Formula  Symmetry  System  Method  Calculated energy of the lowest optically active exciton (with Eg from G0W0) [eV]
GaAlH4SeSBrCl5  P1  gap: G0W0  the Bethe-Salpeter equation (on r²SCAN's bands, from G0W0's gap)  5.52